Calculated properties

formula & space group & theory & result \\
\hline
AlMnPtRh & #216 & r2SCAN & unit cell volume 225.2 Å³; number of atoms in the cell 16 \\
CaInPbSc & #216 & r2SCAN & unit cell volume 418.7 Å³; number of formula units Z 4 \\
Al2AsGa2P3 & #6 & PBEsol & unit cell volume (16 atoms) 334.1 Å³; volume per atom 20.88 Å³ \\
CsCl-type OsTi & - & vdW-DF3-opt2 & unit cell volume (2 atoms) 29.08 Å³; volume per atom 14.54 Å³ \\
PbGe3Se4 & Pm & r2SCAN+rVV10 & unit cell volume 198.2 Å³; number of atoms in the cell 8 \\
AlO3Y & #155 & MACE-MPA-0 (machine-learned potential) & unit cell volume (hexagonal axes) 351.6 Å³; number of formula units Z 6 \\
3R-MoSSe & - & SevenNet-0+D3(BJ) (machine-learned potential) & unit cell volume (hexagonal axes, Z = 3) 166.5 Å³ \\
O6P4 & #11 & r2SCAN+rVV10 & unit cell volume (20 atoms) 297.4 Å³ \\
Hg5S2Se2Te & #44 & PET-OMat-S (machine-learned potential) & unit cell volume 607.9 Å³; number of formula units Z 2 \\
Br4CsKLi2 & #82 & r2SCAN & unit cell volume 525.9 Å³; number of formula units Z 2 \\
fluorite CaF2 & - & r2SCAN & unit cell volume (Z = 4) 160.9 Å³ \\
CsInBiH & P3m1 & BLYP & unit cell volume 151.9 Å³; number of formula units Z 1; volume per atom 37.96 Å³ \\
B4Nb3W & #8 & HSE06 & unit cell volume 175.4 Å³; number of formula units Z 2; volume per atom 10.96 Å³ \\
MgPbYZn2 & #119 & r2SCAN+SOC & unit cell volume (Z = 2) 214.7 Å³ \\
BeMg2S3 & #9 & r2SCAN+D3(BJ) & unit cell volume 463.0 Å³; number of formula units Z 4; volume per atom 19.29 Å³ \\
AuCaSi2 & #11 & r2SCAN & unit cell volume (8 atoms) 156.6 Å³ \\
VAu & Pmma & PET-OMAD-S (machine-learned potential) & unit cell volume 59.00 Å³; number of atoms in the cell 4; volume per atom 14.75 Å³ \\
Pt5Rh & #10 & PBEsol & unit cell volume 88.67 Å³; number of formula units Z 1; volume per atom 14.78 Å³ \\
Hf2SeTe5Zr & #156 & optB88-vdW & unit cell volume (Z = 1) 276.0 Å³ \\
Er2In2La2O & #139 & HSE06 & unit cell volume 380.2 Å³; number of atoms in the cell 14; volume per atom 27.16 Å³ \\
Hg2MgSeTe3Zn & #25 & HSE06 & unit cell volume 253.2 Å³; number of formula units Z 1 \\
BaIn2Te3Se & C2 & PBEsol & unit cell volume 486.8 Å³; number of formula units Z 2 \\
Cs2GeSi & C2/c & r2SCAN+rVV10 & unit cell volume 1243 Å³; number of atoms in the cell 32 \\
Sn2OF2 & Amm2 & r2SCAN+rVV10 & unit cell volume (Z = 2) 176.7 Å³ \\